Simulation summary

Li1 Si8 [Pmm2, no. 25] by r²SCAN → total magnetic moment per formula unit 0.00 μB
O6 Pb2 Ru1 Sn1 [I4/m, no. 87] by PBE (remark: another spin order may be lower) → total magnetic moment per formula unit 2.03 μB
Al1 Be1 Ca1 N4 P1 [P3₁, no. 144] by r²SCAN → total magnetic moment per formula unit 0.00 μB
Fe5 Ge2 Mn1 Sn2 [Cm, no. 8] by r²SCAN (remark: another spin order may be lower) → total magnetic moment per formula unit 14.34 μB